{"formula": "Ti4GeSi7", "sg": "I2_12_12_1", "xc": "PBEsol+DMFT at 600 K with a fixed double counting, paramagnetic", "charge gap of the paramagnetic DMFT solution [eV]": 0.0, "DMFT mass enhancement": 1.10, "Sommerfeld coefficient γ per formula unit from DMFT [mJ/(mol K²)]": 13.0, "largest unscreened (instantaneous) local moment along one axis within DMFT [Bohr magnetons]": 1.64, "largest long-lived local moment along one axis in paramagnetic DMFT [Bohr magnetons]": 0.10}
{"formula": "ZnNi2O4", "sg": "I41/amd", "case": "u: 13.0, double counting: following, bands: pbesol, kelvin: 600", "xc": "PBEsol+DMFT at 600 K with U = 13 eV, paramagnetic", "charge gap of the paramagnetic DMFT solution [eV]": 0.0, "largest long-lived local moment along one axis in paramagnetic DMFT [Bohr magnetons]": 1.09, "largest unscreened (instantaneous) local moment along one axis within DMFT [Bohr magnetons]": 1.48}
{"formula": "BiCrVTi5", "sg": "Pmm2", "xc": "PBEsol+DMFT at 600 K with a fixed double counting, paramagnetic", "charge gap of the paramagnetic DMFT solution [eV]": 0.0, "instantaneous on-site magnetic moment m_inst (DMFT) [Bohr magnetons]": 2.97, "long-lived local magnetic moment (DMFT) [Bohr magnetons]": 2.25}
{"formula": "Ti2Fe3N3", "sg": "I4/mmm", "case": "double counting: fixed, bands: pbesol, kelvin: 600", "xc": "PBEsol+DMFT at 600 K with a fixed double counting, paramagnetic", "charge gap of the paramagnetic DMFT solution [eV]": 0.0, "DMFT mass enhancement": 3.61, "Sommerfeld coefficient γ per formula unit from DMFT [mJ/(mol K²)]": 92.6, "largest long-lived local moment along one axis in paramagnetic DMFT [Bohr magnetons]": 1.86, "largest unscreened (instantaneous) local moment along one axis within DMFT [Bohr magnetons]": 2.43}
{"formula": "Al2Co3Fe", "sg": "P-3m1", "case": "double counting: fixed, bands: pbesol, kelvin: 600", "xc": "PBEsol+DMFT at 600 K with a fixed double counting, paramagnetic", "charge gap of the paramagnetic DMFT solution [eV]": 0.0, "largest long-lived local moment along one axis in paramagnetic DMFT [Bohr magnetons]": 2.53, "largest unscreened (instantaneous) local moment along one axis within DMFT [Bohr magnetons]": 2.75}
{"formula": "Al2MnCr3", "sg": "P4mm", "case": "double counting: fixed, bands: r2scan, kelvin: 600", "xc": "r2SCAN+DMFT at 600 K with a fixed double counting, paramagnetic", "charge gap of the paramagnetic DMFT solution [eV]": 0.0, "DMFT mass enhancement": 1.30, "Sommerfeld coefficient γ per formula unit from DMFT [mJ/(mol K²)]": 10.0, "largest long-lived local moment along one axis in paramagnetic DMFT [Bohr magnetons]": 0.20, "largest unscreened (instantaneous) local moment along one axis within DMFT [Bohr magnetons]": 1.94}
{"formula": "TiNb4Te8", "sg": "P63/mmc", "case": "double counting: fixed, kelvin: 600", "xc": "PBEsol+DMFT at 600 K with a fixed double counting, paramagnetic", "charge gap of the paramagnetic DMFT solution [eV]": 0.0, "DMFT mass enhancement": 1.57, "Sommerfeld coefficient γ per formula unit from DMFT [mJ/(mol K²)]": 16.7, "largest long-lived local moment along one axis in paramagnetic DMFT [Bohr magnetons]": 0.67, "largest unscreened (instantaneous) local moment along one axis within DMFT [Bohr magnetons]": 1.75}
{"formula": "Bi2WTi4", "sg": "I4/mcm", "xc": "r2SCAN+DMFT at 600 K with a fixed double counting, paramagnetic", "charge gap of the paramagnetic DMFT solution [eV]": 0.0, "DMFT mass enhancement": 1.23, "Sommerfeld coefficient γ per formula unit from DMFT [mJ/(mol K²)]": 8.4, "largest unscreened (instantaneous) local moment along one axis within DMFT [Bohr magnetons]": 1.62, "largest long-lived local moment along one axis in paramagnetic DMFT [Bohr magnetons]": 0.16}
{"formula": "Pd4TiSc2SbTe3", "sg": "P-42m", "case": "double counting: fixed, bands: pbesol, kelvin: 600", "xc": "PBEsol+DMFT at 600 K with a fixed double counting, paramagnetic", "charge gap of the paramagnetic DMFT solution [eV]": 0.0, "DMFT mass enhancement": 1.70, "Sommerfeld coefficient γ per formula unit from DMFT [mJ/(mol K²)]": 25.6, "largest long-lived local moment along one axis in paramagnetic DMFT [Bohr magnetons]": 0.90, "largest unscreened (instantaneous) local moment along one axis within DMFT [Bohr magnetons]": 1.73}
{"formula": "ZnNi9O10", "sg": "P-1", "case": "double counting: following, bands: pbesol, kelvin: 600", "xc": "PBEsol+DMFT at 600 K with no U on the anions, paramagnetic", "charge gap of the paramagnetic DMFT solution [eV]": 2.15, "largest long-lived local moment along one axis in paramagnetic DMFT [Bohr magnetons]": 1.84, "largest unscreened (instantaneous) local moment along one axis within DMFT [Bohr magnetons]": 1.88}